DFT results

crystal; symmetry; theory; result
triclinic BaBeNpN₃; P-1, #2; r2SCAN; neptunium site moment 1.81 μB
monoclinic Li₂Mg₃MnO₆; C2/m, #12; r²SCAN+U; manganese site moment 2.68 μB
monoclinic Na₃LaU₂S₆; C2/m, #12; r2SCAN; "lanthanum site moment 0.06 μB; uranium site moment 2.57 μB"
orthorhombic Hf₅Co₆Zn; Immm, #71; r2SCAN; zinc site moment -0.05 μB
rhombohedral ScNb₃Fe₈; R3m, #160; r2SCAN; scandium site moment -0.49 μB
monoclinic Na₃AlCr₂Se₆; C2/m, #12; r2SCAN; "aluminum site moment 0.04 μB; chromium site moment 2.96 μB"
triclinic Cs₂VI₄Br₂; P-1, #2; r²SCAN+U+rVV10; "vanadium site moment 1.19 μB; bromine site moment -0.06 μB"
triclinic CoPt₄Cu₅; P-1, #2; r2SCAN; cobalt site moment 2.27 μB